Y3Ag4Ga4 [Immm] by r²SCAN → real part ε1 of the complex permittivity for 633 nm light -4.0, ε″(633 nm) 11
CeSi3N5 [P212121, no. 19] by r²SCAN → elastic stiffness constant C44 102 GPa, elastic stiffness constant C55 98.5 GPa, elastic stiffness constant C66 127 GPa